DFT results

(H3O)Br·H2O in P2_1/c, No. 14; r²SCAN+rVV10; bulk elastic modulus: 17 GPa
TbRu2Ge2 in I4/mmm; DFT (r2SCAN); bulk elastic modulus: 148 GPa
C18H12ClCu2N4O2 in Ama2, No. 40; r²SCAN+rVV10; bulk elastic modulus: 22 GPa
SnTi2HfC4 in P3m1, No. 156; SevenNet-0 (machine-learned potential); bulk elastic modulus: 137 GPa
Ag4Y3Ca in P4/mmm, No. 123; DFT (r2SCAN); bulk elastic modulus: 61 GPa
Al4PdSi in P4/mmm, No. 123; hybrid DFT (HSE06); bulk elastic modulus: 102 GPa
A15 IrCr3; DFT (r2SCAN); bulk elastic modulus: 169 GPa
Ca2Ba2P2O in I4/mmm, No. 139; DFT-PBEsol; bulk elastic modulus: 53 GPa
CaMo3(BO3)4 in C2; r²SCAN+U; bulk elastic modulus: 166 GPa
C18H20O8P2Pb in C2, No. 5; r²SCAN+rVV10; bulk elastic modulus: 21 GPa
W5Ta2 in R-3m, No. 166; DFT (LDA); bulk elastic modulus: 302 GPa
Cu3O2(BO3) in P21/c; DFT (r2SCAN); bulk elastic modulus: 84 GPa
LiI in P6_3/mmc, No. 194; DFT (r2SCAN); bulk elastic modulus: 21 GPa; vs lab value: LiI (NaCl structure, Fm-3m): bulk modulus = 17.26 GPa (ultrasonic)
spherocobaltite (CoCO3); r²SCAN+D3, Reuss's bound, as under hydrostatic pressure (remark: D3 may have made this false); bulk elastic modulus: 134 GPa; vs lab value: bulk modulus = 125 GPa
ZnS2 in Pa-3, No. 205; DFT (r2SCAN); bulk elastic modulus: 81 GPa
MgLa6Ge2S14 in P3, No. 143; DFT (r2SCAN); bulk elastic modulus: 64 GPa
full-Heusler BiAuSr2; DFT (r2SCAN); bulk elastic modulus: 39 GPa
Al2ZnTi5 in I4/mmm, No. 139; DFT (r2SCAN); bulk elastic modulus: 91 GPa
SnTaRh2 in I4/mmm, No. 139; DFT (r2SCAN); bulk elastic modulus: 223 GPa
Zn9ZrSc2 in R-3m, No. 166; DFT (r2SCAN); bulk elastic modulus: 101 GPa
InBi2S4Cl in C2/m, No. 12; PET-OMAD-S (machine-learned potential); bulk elastic modulus: 51 GPa
AlSc2Sb in Cmcm, No. 63; MACE-MPA-0 (machine-learned potential); bulk elastic modulus: 60 GPa
CdPd5Se in P4/mmm, No. 123; DFT (r2SCAN); bulk elastic modulus: 145 GPa
In2Rh in Pnma, No. 62; DFT-PBEsol (remark: doubtful: it relaxed to a cell whose proportions differ from the given one's by over 8%); bulk elastic modulus: 97 GPa
TiVGeSi3 in C2; DFT-PBEsol; bulk elastic modulus: 160 GPa
InNbTe2O8 in Pca2_1, No. 29; DFT (r2SCAN); bulk elastic modulus: 77 GPa
Pt3MoSi5 in P3m1, No. 156; PET-OMat-S (machine-learned potential); bulk elastic modulus: 151 GPa
SnInSrBa in Amm2, No. 38; DFT (r2SCAN); bulk elastic modulus: 30 GPa
C12H11N3O5 in P2_1, No. 4; r²SCAN+rVV10; bulk elastic modulus: 15 GPa
ordered ZrZnGa0.5Al0.5 in P-6m2, No. 187; DFT (r2SCAN); bulk elastic modulus: 119 GPa
HgAg2SI2 in Cmc2_1, No. 36; r²SCAN+rVV10; bulk elastic modulus: 30 GPa
ZrInAl in I41/amd; DFT (r2SCAN); bulk elastic modulus: 100 GPa